First-principles data

Task: estimate the PET-MAD-S 1.6 (machine-learned potential) result for the Cu-Au compound CuAu (C2/m, monoclinic).
Answer: unit cell volume (12 atoms) 177.7 Å³